Formula  Symmetry  Method  Result
ULi₂At₆  P3̄1m  r²SCAN+rVV10  electron effective mass mn* (density of states) 9.4 m₀; effective DOS Nc (T = 300 K) 7.2e+20 cm^-3; ΔE to next CB (same spin) 0.00 eV; effective mass of holes 4.5 m₀; valence-band density-of-states effective mass 4.2 m₀; effective density of states for holes at T = 300 K 2.2e+20 cm^-3
BiLa₃Cs₄S₈  R3̄m  r²SCAN+rVV10  electron effective mass mn* (density of states) 1.0 m₀; effective DOS Nc (T = 300 K) 2.7e+19 cm^-3; ΔE to next CB 0.00 eV; effective mass of holes 1.4 m₀; valence-band density-of-states effective mass 4.8 m₀; effective density of states for holes at T = 300 K 2.6e+20 cm^-3